Simulation summary

Task: estimate the PBEsol result for AgNaIn2Te4 (silver sodium indium telluride) (#42).
Answer: unit cell volume (32 atoms) 1116 Å³

Q: What does LDA give for B2NAs (R3m)?
A: The unit cell volume (hexagonal axes) is 114.6 Å³ and the number of atoms in the cell is 12.

Q: What does r2SCAN give for La2Ni5Si4 (lanthanum nickel silicide) (#69)?
A: The unit cell volume (Z = 4) is 698.3 Å³.

Q: What does r2SCAN+rVV10 give for Rb2Mg2SeS2 (#12)?
A: The unit cell volume is 398.7 Å³ and the number of atoms in the cell is 14.

Q: What does r2SCAN give for ZrCuSiAs (#129)?
A: The unit cell volume is 129.3 Å³ and the number of atoms in the cell is 8.

Q: What does PBEsol give for Hf8Zn (I4/mmm)?
A: The unit cell volume is 370.4 Å³ and the number of formula units Z is 2.

Task: estimate the PET-OMat-S (machine-learned potential) result for the Nb-W compound NbW2 (#164).
Answer: unit cell volume (Z = 1) 50.28 Å³

Q: What does rigid-ion Morse (force field) give for GeO2 (#181)?
A: The unit cell volume (Z = 3) is 153.8 Å³ and the volume per atom is 17.09 Å³.

Task: estimate the PBEsol result for Hf2TiInB4 (hafnium titanium indium boride) (#187).
Answer: unit cell volume 96.80 Å³ and number of atoms in the cell 8

Task: estimate the optB88-vdW result for Ge3SeTe2 (Immm).
Answer: unit cell volume 323.8 Å³ and number of formula units Z 2

Q: What does Stillinger-Weber (force field) give for HgZn7S6Te2 (#156)?
A: The unit cell volume is 364.3 Å³ and the number of formula units Z is 1.

Q: What does MACE-MPA-0 (machine-learned potential) give for Hf5ZrN6 (hafnium zirconium nitride) (#12)?
A: The unit cell volume is 281.9 Å³, the number of formula units Z is 2 and the volume per atom is 11.75 Å³.

Q: What does PET-OMat-S (machine-learned potential) give for the Ti-Mn-Al compound TiMnAl2 (#123)?
A: The unit cell volume (4 atoms) is 58.75 Å³.

Task: estimate the r2SCAN result for Cu2AgSn4 (R-3m).
Answer: unit cell volume (hexagonal axes) 448.1 Å³, number of atoms in the cell 21 and volume per atom 21.34 Å³

Task: estimate the PBEsol result for Li5NBr2 (#71).
Answer: unit cell volume (16 atoms) 269.2 Å³

Task: estimate the HSE06 result for the Pd-Ni-Bi compound Pd6NiBi (#123) (remark: doubtful).
Answer: unit cell volume 126.0 Å³, number of formula units Z 1 and volume per atom 15.75 Å³